DFT results

PET-OMAD-S (machine-learned potential) run on N4TiVW2 in #38 finished: unit cell volume = 151.7 Å³, number of atoms in the cell = 16, volume per atom = 9.484 Å³
DFT (PBEsol) run on SnS2 (stannic sulfide) in #180 finished: unit cell volume (Z = 3) = 326.4 Å³
DFT (r2SCAN) run on PtSc2Si in #11 finished: unit cell volume (Z = 2) = 150.2 Å³
EAM (force field) run on Au5Co in #65 (remark: not the ground state) finished: unit cell volume (12 atoms) = 191.8 Å³
DFT (PBEsol) run on ScNi2Pt2Au in Imm2 finished: unit cell volume = 176.2 Å³, number of formula units Z = 2, volume per atom = 14.69 Å³
vdW-DF2 run on BiScZr in #129 finished: unit cell volume (Z = 2) = 160.5 Å³, volume per atom = 26.75 Å³
r2SCANh run on AgO3Sr2 in #71 finished: unit cell volume = 186.7 Å³, number of atoms in the cell = 12
DFT (PBEsol) run on In2Ga2PAs3 in F-43m finished: unit cell volume = 1584 Å³, number of formula units Z = 8
DFT (PBEsol) run on HfN2Zr in #187 finished: unit cell volume = 46.27 Å³, number of formula units Z = 1, volume per atom = 11.57 Å³
DFT (r2SCAN) run on PdZn5 in Amm2 finished: unit cell volume (12 atoms) = 168.9 Å³, volume per atom = 14.08 Å³
DFT (PBEsol) run on TaTiV2N4 in Pmm2 finished: unit cell volume = 74.12 Å³, number of atoms in the cell = 8
DFT (r2SCAN) run on NiPtZn2 in #59 finished: unit cell volume (Z = 2) = 104.0 Å³
DFT-LDA run on AsBiOS2 in #129 finished: unit cell volume = 185.2 Å³, number of formula units Z = 2
PET-MAD-S 1.6 (machine-learned potential) run on WC-type tantalum(III) nitride finished: unit cell volume (Z = 1) = 21.47 Å³
MACE-MPA-0+D3(BJ) (machine-learned potential) run on CaO6Y2Zr in #146 finished: unit cell volume (hexagonal axes) = 427.2 Å³, number of atoms in the cell = 30, volume per atom = 14.24 Å³
hybrid DFT (HSE06) run on Ba5S4Te in #71 finished: unit cell volume = 699.6 Å³, number of formula units Z = 2
DFT (r2SCAN) run on Fe2Mn3Se6 in #25 finished: unit cell volume = 275.6 Å³, number of atoms in the cell = 11
DFT-LDA run on CdHgTe2 in #160 finished: unit cell volume (hexagonal axes, 12 atoms) = 400.6 Å³
r2SCAN+rVV10 run on GeInN3Zn in #20 finished: unit cell volume (Z = 4) = 301.4 Å³
DFT (r2SCAN) run on CaIrO6Rb2 in #225 finished: unit cell volume = 591.6 Å³, number of formula units Z = 4
vdW-DF-C09 run on Ba2NbO6Pb in #123 finished: unit cell volume = 153.9 Å³, number of formula units Z = 1
optB86b-vdW run on AlGeTe3 in #162 finished: unit cell volume (10 atoms) = 299.6 Å³
DFT (r2SCAN) run on Cr2Li5N5 in #2 finished: unit cell volume (Z = 2) = 235.0 Å³
DFT (PBE) run on BiZn2 in #191 finished: unit cell volume = 65.77 Å³, number of atoms in the cell = 3